First-principles data

DFT-r2SCAN predicts that AcNF (C2/m, No. 12) has a theoretical band gap of 1.00 eV.
DFT-HSE06 gives Pd6InSb (P4/mmm) a theoretical band gap of 0.00 eV.